Simulation summary

Compound; Symmetry; Method; Result
Li2Ge3Br8; C2/m; r²SCAN+rVV10; "NN Li–Br separation 2.66 Å; NN Ge–Br separation 2.70 Å"
tetragonal Bi4CsF13; I-4, #82; r2SCAN; "NN Bi–F separation 2.16 Å; NN Cs–F separation 2.82 Å"
monoclinic Bi2HoK3Se6; C2/m, #12; r²SCAN+rVV10; "NN Ho–Se separation 2.87 Å; NN Bi–Se separation 2.95 Å; NN K–Se separation 3.26 Å"
trigonal OsAcNaO6; P312, #149; r2SCAN; "NN Os–O separation 1.85 Å; NN Na–O separation 2.28 Å; NN Ac–O separation 2.51 Å"
CaPd; Pnma; r2SCAN; "shortest Pd–Pd distance 2.75 Å; NN Ca–Pd separation 3.02 Å"
monoclinic HfMn2Tl3Se6; C2/m, #12; r²SCAN+rVV10; "NN Hf–Se separation 2.68 Å; NN Mn–Se separation 2.68 Å; NN Tl–Se separation 3.20 Å"
La2O2(O2); Immm; r2SCAN; "shortest O–O distance 1.49 Å; NN La–O separation 2.37 Å"
monoclinic FeLa2N3; C2/c, #15; r2SCAN; "NN Fe–N separation 1.86 Å; NN La–N separation 2.50 Å"
rhombohedral MoAc6O12; R-3, #148; r2SCAN; "NN Mo–O separation 1.96 Å; NN Ac–O separation 2.42 Å"
rhombohedral In4Y2LaCa; R-3m, #166; r2SCAN; "NN Y–In separation 3.25 Å; NN Ca–In separation 3.30 Å; NN La–In separation 3.32 Å"
A-site-ordered perovskite Mn4Cu3YO12; -; r²SCAN+U; "NN Mn–O separation 1.92 Å; NN Cu–O separation 1.95 Å; NN Y–O separation 2.52 Å"
C12H11BrN2O; P-1; r²SCAN+rVV10; "NN C–H separation 1.08 Å; NN C–N separation 1.29 Å; NN C–O separation 1.36 Å; shortest C–C distance 1.37 Å; NN C–Br separation 1.90 Å"
triclinic V2CuRa2F12; P1, #1; r²SCAN+U; "NN Cu–F separation 1.86 Å; NN V–F separation 1.88 Å; NN Ra–F separation 2.79 Å"
orthorhombic AlAc3S6; Cmc21, #36; r²SCAN+rVV10; "NN Al–S separation 2.26 Å; NN Ac–S separation 2.87 Å"
tetragonal In2AgTi; P4/mmm, #123; r2SCAN; "NN Ag–In separation 2.98 Å; NN Ti–In separation 2.98 Å"
trigonal Ga3Rh2; P-3m1, #164; r2SCAN; NN Rh–Ga separation 2.50 Å
Mg2InOsO6; R3; r2SCAN; "NN Os–O separation 1.96 Å; NN Mg–O separation 2.01 Å; NN In–O separation 2.10 Å"
monoclinic AlAu3; C2/m, #12; r2SCAN; NN Au–Al separation 2.61 Å
hexagonal Ga3PdLa2; P63/mmc, #194; r2SCAN; "NN Pd–Ga separation 2.70 Å; shortest La–La distance 3.14 Å"
monoclinic Hf2Te3S; C2/m, #12; r²SCAN+rVV10; "NN Hf–S separation 2.53 Å; NN Hf–Te separation 2.85 Å"
triclinic C13H17ClN2O; P-1, #2; r²SCAN+rVV10; "NN H–N separation 1.02 Å; NN C–H separation 1.08 Å; NN C–N separation 1.31 Å; NN C–O separation 1.37 Å; shortest C–C distance 1.38 Å; NN H–Cl separation 2.05 Å"
orthorhombic AgMg2Ac; Cmcm, #63; r2SCAN; "NN Mg–Ag separation 2.86 Å; NN Ac–Ag separation 3.16 Å"
monoclinic La3Ge2Si4; C2/m, #12; r2SCAN; "shortest Si–Si distance 2.37 Å; NN Ge–Si separation 2.45 Å; NN La–Si separation 3.15 Å"
C18H10Cl2CuN4; P-1; r²SCAN+rVV10; "NN C–H separation 1.08 Å; NN C–N separation 1.32 Å; shortest C–C distance 1.37 Å; NN Cu–N separation 2.01 Å; NN Cu–Cl separation 2.24 Å"